BiHg2F5 (P2_1/m) was studied in DFT (r2SCAN), where its net magnetic moment equals 0.00 μB/formula unit.
CaFeF5 (C2/c) was studied in r2SCAN+U, where its magnetic moment equals 0.00 μB per formula unit.